Within r2SCAN, a random mixed crystal of Be0.967V0.033Te (space group F-43m, #216) is found to have a mean absolute spin magnetic moment within V atomic spheres of 2.46 μ_B.

Within r2SCAN+rVV10, a random mixed crystal of Hg0.933Ru0.067S (space group F-43m, #216) is found to have a mean absolute spin magnetic moment within Ru atomic spheres of 0.29 μ_B.

Within r2SCAN+rVV10, a random mixed crystal of Ge0.633Cr0.367Te (space group R3m, #160) is found to have a mean absolute spin magnetic moment within Ge atomic spheres of 0.06 μ_B, a mean absolute spin magnetic moment within Cr atomic spheres of 3.80 μ_B and a mean absolute spin magnetic moment within Te atomic spheres of 0.10 μ_B.

A random mixed crystal of (Co0.25Pd0.75)2MnAl (space group Fm-3m, #225) was studied in r2SCAN, where its mean absolute spin magnetic moment within Co atomic spheres equals 1.62 μ_B, its mean absolute spin magnetic moment within Pd atomic spheres equals 0.23 μ_B and its mean absolute spin magnetic moment within Mn atomic spheres equals 3.88 μ_B.

Within r2SCAN, a random alloy of Nb1.5Ti1.5Se4 (space group P63/m) is found to have a mean absolute spin magnetic moment within Ti atomic spheres of 0.31 μ_B and a mean absolute spin magnetic moment within Nb atomic spheres of 0.08 μ_B.

Within r2SCAN+U, a random mixed crystal of NiTi0.25Mn0.75O3 (space group R-3, #148) is found to have a mean absolute spin magnetic moment within Ni atomic spheres of 1.66 μ_B, a mean absolute spin magnetic moment within Mn atomic spheres of 2.56 μ_B and a mean absolute spin magnetic moment within O atomic spheres of 0.07 μ_B.